Calculated properties

Q: What does r²SCAN+rVV10 give for lithium tin bromide (Li2SnBr6) [R-3, No. 148]?
A: The unit-cell volume (hexagonal axes, Z = 3) is 719.3 Å³ and the volume per atom is 26.64 Å³.

Q: What does PET-OMAD-S (machine-learned potential) give for yttrium silver sulfide (YAgS2) [C2, No. 5]?
A: The conventional cell volume (Z = 2) is 169.5 Å³.